## D019 InNi3(10-10) slab, 9.1 Å thin film
PBEsol+DMFT results
electronic heat capacity coefficient γ: 34.228 mJ/(mol K²)

## alpha-AlH6Li3
r²SCAN results
vibrational entropy (50 K): 2 J/(mol K)
vibrational entropy (100 K): 15 J/(mol K)
vibrational entropy (200 K): 55 J/(mol K)
vibrational entropy (298 K): 96 J/(mol K)
vibrational entropy (600 K): 203 J/(mol K)
vibrational entropy (1000 K): 308 J/(mol K)

## NiPtGeO6 in P-31c
r2SCAN+U results
isochoric heat capacity (50 K): 18.0 J/(mol K)
isochoric heat capacity (100 K): 57.6 J/(mol K)
isochoric heat capacity (200 K): 125.1 J/(mol K)
isochoric heat capacity (298 K): 164.7 J/(mol K)
isochoric heat capacity (600 K): 206.1 J/(mol K)
isochoric heat capacity (1000 K): 217.8 J/(mol K)

## rhombohedral FHoO
r²SCAN results
vibrational entropy (50 K): 4.5 J/(mol K)
vibrational entropy (100 K): 17.4 J/(mol K)
vibrational entropy (200 K): 45.0 J/(mol K)
vibrational entropy (298 K): 67.8 J/(mol K)
vibrational entropy (600 K): 114.9 J/(mol K)
vibrational entropy (1000 K): 151.8 J/(mol K)

## Au5BiSr6 in Cmmm, No. 65
r²SCAN results
energy above hull: 74 meV/atom
cohesive energy: 3.33 eV/atom
states at Fermi level: 0.55 per eV per atom
unenhanced Sommerfeld coefficient: 15.6 mJ/(mol K²)
density: 8.19 g/cm³
formation energy with spin-orbit coupling: -0.804 eV/atom

## As2CoMo(10-10) slab in P63/mmc, No. 194, 5.9 Å thin film
PBEsol+DMFT results
electronic heat capacity coefficient γ: 16.972 mJ/(mol K²)

## AlFeMnNb in F-43m, No. 216
PBEsol+DMFT results
electronic heat capacity coefficient γ: 25.848 mJ/(mol K²)

## MgSn3Zr5 in P63/mcm, No. 193
r²SCAN results
energy above hull: 56 meV/atom
cohesive energy: 4.95 eV/atom
states at Fermi level: 0.77 per eV per atom
unenhanced Sommerfeld coefficient: 16.38 mJ/(mol K²)
density: 7.05 g/cm³
formation energy with spin-orbit coupling: -0.508 eV/atom